First-principles data

1. Ca2Ni4CuGe3 [P-4m2]: r²SCAN main component Vzz of the EFG tensor at Ca 0.49 ×10²¹ V/m², electric field gradient asymmetry η at the calcium nucleus 0.12, absolute value of the nuclear quadrupole coupling constant of calcium 0.483 MHz, maximum calcium nuclear quadrupole resonance (NQR) frequency 0.103 MHz, main component Vzz of the EFG tensor at Cu 1.49 ×10²¹ V/m², electric field gradient asymmetry η at the copper nucleus 0.00